Computed values

According to r²SCAN+U+rVV10, KNaMn2O4 in No. 11 has a total magnetic moment of 0.00 μB per formula unit.
According to r2SCAN, AuO in C2/c has a total magnetic moment of 0.00 μB per formula unit.
According to LDA, MnTe in No. 194 (remark: doubtful; other calculations of this phase find no net moment) has a total magnetic moment of 1.83 μB per formula unit.
At the LDA level, Fe5Rh3 in No. 229 shows a total magnetic moment of 17.06 μB per formula unit.